Calculated properties

| Formula | Symmetry | Functional | Remark | Electron band mass [mₑ] |
|---|---|---|---|---|
| germanium diselenide (GeSe2) | I-42d, #122 | TASK | - | 0.80 |
| BiSbSe2Te | P21/m, #11 | vdW-DF-cx | - | 0.11 |
| Ta2NbVO10 | P-4m2, #115 | TM | doubtful | 1.01 |
| Na3MnRh3S8 | R-3m, #166 | r2SCAN | - | 0.84 |